Computed values

Task: estimate the SevenNet-l3i5 (machine-learned potential) result for trigonal La2STeH2 in P-3m1, #164.
Answer: unit cell volume 122.5 Å³ and number of atoms in the cell 6

Task: estimate the r²SCAN+U result for tetragonal Mg4NiO5 in I4/mmm, #139.
Answer: unit cell volume 185.4 Å³, number of atoms in the cell 20 and volume per atom 9.270 Å³